Computed values

| crystal | space group | theory | phonon entropy at 50 K [J/(mol K)] | phonon entropy at 100 K [J/(mol K)] | phonon entropy at 200 K [J/(mol K)] | phonon entropy at 298 K [J/(mol K)] | phonon entropy at 600 K [J/(mol K)] | phonon entropy at 1000 K [J/(mol K)] |
|---|---|---|---|---|---|---|---|---|
| rhombohedral MgTe₆O₁₃ | R3̄ | r2SCAN meta-GGA | 44 | 132 | 308 | 450 | 754 | 996 |
| Ag6SnF12 | R-3 | r2SCAN meta-GGA | 108 | 264 | 505 | 671 | 986 | 1224 |
| trigonal PdBiSbO₆ | P312 | r2SCAN meta-GGA | 16.2 | 50.4 | 120.6 | 181.8 | 315.9 | 424.8 |
| monoclinic CuLa₂P₂O | C2/m | r2SCAN meta-GGA | 16.2 | 57.0 | 129.0 | 180.6 | 280.2 | 355.2 |
| orthorhombic Ga₄NiY | Cmcm | r2SCAN meta-GGA | 22.2 | 75.6 | 159.0 | 214.2 | 316.2 | 391.8 |
| Mg2NbN3 | C2/c | r2SCAN meta-GGA | 3.0 | 15.0 | 52.8 | 90.0 | 177.0 | 249.0 |
| monoclinic Sn₂OF₅ | C2/m | r2SCAN meta-GGA | 21.6 | 67.2 | 147.2 | 208.8 | 334.4 | 432.8 |
| tetragonal TbPO₄ (terbium phosphate) | I4₁/amd | r2SCAN meta-GGA | 5.4 | 23.4 | 64.2 | 99.0 | 180.0 | 250.2 |